Simulation summary

At the r²SCAN level, Ta2Ni9Cu (space group P4/mmm) (remark: the magnetic order is undecided) shows a maximum atomic magnetic moment μ_max of 0.31 μ_B, a magnetization of 0.04 T, an unsigned degree of spin polarisation at EF of 55 % and an energy advantage of parallel spin alignment over the best alternative arrangement of 0.0 meV per magnetic atom.
At the r²SCAN+U level, La4Co3O9 (space group Pnma) shows a maximum atomic magnetic moment μ_max of 2.48 μ_B, a magnetization of 0.00 T and an energy advantage of parallel spin alignment over the best alternative arrangement of -64 meV per magnetic atom.
At the r²SCAN level, SrMn3HfN5 (space group Pmmn) shows a maximum atomic magnetic moment μ_max of 3.20 μ_B, a magnetization of 0.00 T, an unsigned degree of spin polarisation at EF of 0.00 % and an energy advantage of parallel spin alignment over the best alternative arrangement of -201 meV per magnetic atom.
According to r²SCAN+rVV10, CuCF6 (space group P21) has a maximum atomic magnetic moment μ_max of 0.74 μ_B, a magnetization of 0.00 T and an energy advantage of parallel spin alignment over the best alternative arrangement of -7 meV per magnetic atom.
According to r²SCAN, Er4Rh3Pt9 (space group Pm-3m) (remark: 4f moments left out; the magnetic order is undecided) has a maximum atomic magnetic moment μ_max of 0.30 μ_B, a magnetization of 0.06 T, an unsigned degree of spin polarisation at EF of 8 % and an energy advantage of parallel spin alignment over the best alternative arrangement of 4 meV per magnetic atom.
At the r²SCAN+rVV10 level, TcIn26P26Se (space group F-43m) shows a maximum atomic magnetic moment μ_max of 0.32 μ_B, a magnetization of 0.01 T, an unsigned degree of spin polarisation at EF of 5 % and an energy advantage of parallel spin alignment over the best alternative arrangement of 21 meV per magnetic atom.
According to r²SCAN+U, Fe2GaIrO6 (space group Ibca) has a maximum atomic magnetic moment μ_max of 3.92 μ_B, a magnetization of 0.00 T and an energy advantage of parallel spin alignment over the best alternative arrangement of -77.8 meV per magnetic atom.
At the r²SCAN level, Ca2AgO3 (space group C2/c) shows a maximum atomic magnetic moment μ_max of 0.36 μ_B, a magnetization of 0.00 T and an energy advantage of parallel spin alignment over the best alternative arrangement of -2 meV per magnetic atom.
According to r²SCAN+rVV10, Sc2CuSi (space group P21/m) has a maximum atomic magnetic moment μ_max of 0.20 μ_B, a magnetization of 0.13 T, an unsigned degree of spin polarisation at EF of 36 % and an energy advantage of parallel spin alignment over the best alternative arrangement of 10 meV per magnetic atom.
According to r²SCAN+U, RbNiAsO4 (space group R-3) has a maximum atomic magnetic moment μ_max of 1.72 μ_B, a magnetization of 0.00 T and an energy advantage of parallel spin alignment over the best alternative arrangement of -5 meV per magnetic atom.
According to r²SCAN+U, YNi2F7 (space group Pnma) has a maximum atomic magnetic moment μ_max of 1.75 μ_B, a magnetization of 0.00 T and an energy advantage of parallel spin alignment over the best alternative arrangement of -12 meV per magnetic atom.
According to r²SCAN+U, Zn4Ni5Te3O18 (space group C2/c) (remark: the magnetic order is undecided) has a maximum atomic magnetic moment μ_max of 1.70 μ_B, a magnetization of 0.00 T and an energy advantage of parallel spin alignment over the best alternative arrangement of -4 meV per magnetic atom.
At the r²SCAN level, KLaTc2O6 (space group R32) shows a maximum atomic magnetic moment μ_max of 1.45 μ_B, a magnetization of 0.00 T and an energy advantage of parallel spin alignment over the best alternative arrangement of -364.8 meV per magnetic atom.
According to r²SCAN+U, MgNiSiO4 (space group Imma) has a maximum atomic magnetic moment μ_max of 1.69 μ_B, a magnetization of 0.00 T and an energy advantage of parallel spin alignment over the best alternative arrangement of -7 meV per magnetic atom.
According to r²SCAN, Bi2FeO6 (space group C2) has a maximum atomic magnetic moment μ_max of 2.92 μ_B, a magnetization of 0.00 T and an energy advantage of parallel spin alignment over the best alternative arrangement of -35.1 meV per magnetic atom.
According to r²SCAN, CaCu3Pt2Ru2O12 (space group Pmmn) has a maximum atomic magnetic moment μ_max of 1.04 μ_B, a magnetization of 0.17 T, an unsigned degree of spin polarisation at EF of 99 % and an energy advantage of parallel spin alignment over the best alternative arrangement of -15 meV per magnetic atom.
At the r²SCAN+rVV10 level, BaAuF6 (space group C2/m) shows a maximum atomic magnetic moment μ_max of 0.40 μ_B, a magnetization of 0.00 T and an energy advantage of parallel spin alignment over the best alternative arrangement of -12 meV per magnetic atom.
According to HSEsol, GdBiFe2O6 (space group Pmn21) (remark: the magnetic order is undecided) has a maximum atomic magnetic moment μ_max of 6.87 μ_B, a magnetization of 0.00 T and an energy advantage of parallel spin alignment over the best alternative arrangement of -137 meV per magnetic atom.
According to r²SCAN, Mn3FeGe2 (space group Ibam) has a maximum atomic magnetic moment μ_max of 3.72 μ_B, a magnetization of 0.00 T, an unsigned degree of spin polarisation at EF of 0.00 % and an energy advantage of parallel spin alignment over the best alternative arrangement of -18 meV per magnetic atom.
According to r²SCAN, Mg3Ni4Al2 (space group P-3m1) (remark: the magnetic order is undecided) has a maximum atomic magnetic moment μ_max of 0.24 μ_B, a magnetization of 0.00 T, an unsigned degree of spin polarisation at EF of 0.00 % and an energy advantage of parallel spin alignment over the best alternative arrangement of -1 meV per magnetic atom.
According to r²SCAN, Mn2SnSb (space group Pnma) has a maximum atomic magnetic moment μ_max of 3.72 μ_B, a magnetization of 0.95 T, an unsigned degree of spin polarisation at EF of 17 % and an energy advantage of parallel spin alignment over the best alternative arrangement of 95 meV per magnetic atom.
At the r²SCAN+U level, ZnMnTi2O6 (space group R3) shows a maximum atomic magnetic moment μ_max of 4.13 μ_B, a magnetization of 0.00 T and an energy advantage of parallel spin alignment over the best alternative arrangement of -6 meV per magnetic atom.
According to r²SCAN+U+rVV10, V2WO7 (space group P-1) has a maximum atomic magnetic moment μ_max of 0.92 μ_B, a magnetization of 0.00 T and an energy advantage of parallel spin alignment over the best alternative arrangement of -1 meV per magnetic atom.
According to r²SCAN, Ba4GaSn3 (space group Pmm2) (remark: the magnetic order is undecided) has a maximum atomic magnetic moment μ_max of 0.10 μ_B, a magnetization of 0.02 T and an unsigned degree of spin polarisation at EF of 44 %.
According to r²SCAN, Co4Ni2Cu11 (space group R-3m) (remark: the magnetic order is undecided) has a maximum atomic magnetic moment μ_max of 1.97 μ_B, a magnetization of 0.53 T, an unsigned degree of spin polarisation at EF of 45 % and an energy advantage of parallel spin alignment over the best alternative arrangement of 1 meV per magnetic atom.
According to r²SCAN, CoNiCuGe2 (space group Pmma) has a maximum atomic magnetic moment μ_max of 0.74 μ_B, a magnetization of 0.00 T, an unsigned degree of spin polarisation at EF of 0.00 % and an energy advantage of parallel spin alignment over the best alternative arrangement of -8 meV per magnetic atom.
At the HSE level, MnTaO4 (space group P2/c) shows a maximum atomic magnetic moment μ_max of 3.31 μ_B, a magnetization of 0.00 T and an energy advantage of parallel spin alignment over the best alternative arrangement of -2 meV per magnetic atom.